DFT results

Calculations on phase II CsNO3 with DFT-r2SCAN yield a phonon contribution to the Helmholtz free energy (T = 50 K) of 85 meV atom⁻¹, a phonon contribution to the Helmholtz free energy (T = 100 K) of 80 meV atom⁻¹, a phonon contribution to the Helmholtz free energy (T = 200 K) of 60 meV atom⁻¹, a phonon contribution to the Helmholtz free energy (T = 298 K) of 33 meV atom⁻¹, a phonon contribution to the Helmholtz free energy (T = 600 K) of -82 meV atom⁻¹ and a phonon contribution to the Helmholtz free energy (T = 1000 K) of -286 meV atom⁻¹.

Calculations on the Mg 2p3/2 core level of MgTi2O4 (I41/a) with r²SCAN+U yield a BE relative to the VBM of 51.84 eV.

Calculations on TiRhPd2 (P4/mmm) with DFT-r2SCAN yield an ε′(633 nm) of 7.7 and an imaginary part of the dielectric function at 633 nm of 48.

Calculations on interstitial N in Sr5Al9 (R-3m) with DFT-r2SCAN yield a change in total cell magnetisation on addition of one nitrogen atom of 0.00 μ_B.

With DFT-r2SCAN, we obtain for Mg3PN (Pnma) a modulus of rigidity (G) of 75.7 GPa, a Young's modulus E of 180 GPa, a Poisson's ratio (μ) of 0.19, a density ρ of 2.72 g cm⁻³, a bulk modulus under hydrostatic loading of 95.8 GPa and an A_U of 0.11.

With DFT-r2SCAN, we obtain for AgSi4As3 (P-43m) a modulus of rigidity (G) of 25.3 GPa and a Young's modulus E of 67.3 GPa.

With DFT-r2SCAN, we obtain for BaIn6Sn (P4/mmm) a Fermi-level DOS including spin-orbit effects of 0.38 per eV per atom.

Calculations on rocksalt NpSb with r²SCAN+rVV10 yield an imaginary dielectric function ε_2 (interband only) at 0.5 eV of 20, an imaginary dielectric function ε_2 (interband only) at 0.75 eV of 13, an imaginary dielectric function ε_2 (interband only) at 1 eV of 11, an imaginary dielectric function ε_2 (interband only) at 1.25 eV of 13, an imaginary dielectric function ε_2 (interband only) at 1.5 eV of 12 and an imaginary dielectric function ε_2 (interband only) at 2 eV of 11.

Calculations on NaCuMgSnSe4 (I-4) with PET-MAD-S 1.6 (machine-learned potential) yield a volume of 27 Å³ per atom.

Calculations on a bismuth-on-lead substitution in K2Pb(SO4)2 (R-3m) with r²SCAN with HSE06 band edges (remark: further charges may be stable) yield a number of singly occupied orbitals in the +1 charge state of 0.00, a number of singly occupied orbitals in the 0 charge state of 1 and a number of singly occupied orbitals in the -1 charge state of 2.

With DFT-r2SCAN, we obtain for RhPdGa2 (C2/m) a stiffness coefficient c46 of -3.7 GPa.

With DFT-r2SCAN, we obtain for CrFe3Al8 (P42/mnm) (remark: the magnetic order is undecided) a largest atomic magnetic moment of 2.87 μ_B, a saturation magnetisation μ_0M_s of 0.07 T and a spin polarization ratio at the Fermi energy (absolute value) of 40 %.

Calculations on Fe2Pd3Ge3 (P63/mcm) with DFT-r2SCAN yield a B_0 of 134 GPa.

With r²SCAN+rVV10 with HSE06 band edges, we obtain for Te4O9(0001) (R-3)/RuSb2(110) (Pnnm) a VBO (Te4O9 − RuSb2) of -2.56 eV and a CBO (Te4O9 − RuSb2) of 0.53 eV.

With DFT-r2SCAN, we obtain for La2PdSn8 (P4/mmm) a calculated band gap E_g of 0.0 eV.

With DFT-r2SCAN, we obtain for AuOCl (R-3) a mean atoms-in-molecules (AIM) basin volume for Au of 18.5 Å^3, a mean atoms-in-molecules (AIM) basin volume for O of 11.7 Å^3 and a mean atoms-in-molecules (AIM) basin volume for Cl of 27.6 Å^3.